First-principles data

Task: estimate the WC result for tetragonal FeCoNi [I4mm, No. 107].
Answer: net moment per formula unit 4.91 μB

Task: estimate the HSE06 result for orthorhombic La(CN$_2$)F [Pmmm, No. 47].
Answer: magnetic moment 0.00 μB/formula unit

Task: estimate the r2SCAN+rVV10 result for triclinic Cd$_3$CrO$_6$ [P-1, No. 2].
Answer: net magnetic moment 0.00 μB per formula unit